CuAuAl$_2$Te$_4$ [I-4] | DFT (r2SCAN) | unit-cell volume (16 atoms) 458.1 Å³
KRbCdFCl$_3$ [Imm2] | DFT (LDA) | volume of the unit cell (14 atoms) 343.1 Å³